AgCd2AlO4 (I-42m, No. 121); DD-RSH-CAM with spin-orbit coupling; calculated lowest direct band-to-band transition energy minus band gap in DD-RSH-CAM 0.44 eV
ZrRhNiCu (Pmmm, No. 47); HSE06; density of electronic states g(E) within roughly 0.2 eV on either side of the Fermi level 0.210 states/eV per atom; Fermi-surface average of v_F 3.920 10⁵ m/s
AlSb (P4_2/mnm, No. 136); r2SCAN + spin-orbit coupling (remark: The undoped crystal's own electrons and holes change the coefficient by 10 μV/K or more up to 10¹⁸ per cm³ at 900 K, and the second set's often at heavier doping and lower temperature too. Those values hang on the gap, and on giving electrons and holes the same relaxation time. r2SCAN usually makes a gap too narrow. HSE06 gives these bands a gap of 1.12 eV); undoped Seebeck coefficient at 600 K -324 μV K⁻¹; undoped Seebeck coefficient at 900 K -238 μV K⁻¹
SrV3(BO3)4 (P1, No. 1); PBEsol+U (remark: without LO-TO splitting); highest phonon wavenumber at q = 0 (without LO–TO splitting) 1322 cm⁻¹
Ba5CaAu3 (P2/m); r²SCAN; number of electrons in occupied 5p states per Ba atom 6.0; Ba 5p-band center vs. E_F (occupied states) -14.60 eV; number of electrons in occupied 5d states per Au atom 9.8; Au 5d-band center vs. E_F (occupied states) -4.89 eV
CaPt (Pnma, No. 62); r²SCAN; formation energy from the elements -0.9 eV atom⁻¹
stibivanite-2O (VSb2O5), temp. 300 K; r2SCAN+U; heat-carrier mean free path (median) 12 nm; thermal-conductivity-weighted median phonon group velocity 2.0 km/s; median lifetime of the phonons responsible for heat conduction 6.5 ps
GdTmCl6 (C2); r2SCAN+rVV10; d_NN(Tm–Cl) 2.59 Å; d_NN(Gd–Cl) 2.67 Å
Ni6PdPt12 (R-3, No. 148); r²SCAN; J_s 0.42 T; DOS spin polarization at E_F -47 %
SrZnSi (0001) surface (P6_3/mmc, No. 194), terminated by half a plane of Sr, with ZnSi beneath; r²SCAN; surface formation energy 1.0 J m⁻²
TlCd2SbO6 (R3); r²SCAN; hole effective mass m_h* in the (001) plane 2.6 m_e; c-axis hole mass m_h,c 6.0 m_e
Sr2Ag3AuSn4 (P-4m2, No. 115); r²SCAN; partial DOS of Sr 4d states at E_F per eV and Sr atom 0.35; partial DOS of Ag 4d states at E_F per eV and Ag atom 0.068; partial DOS of Au 5d states at E_F per eV and Au atom 0.13; partial DOS of Sn 5s states at E_F per eV and Sn atom 0.060; partial DOS of Sn 5p states at E_F per eV and Sn atom 0.53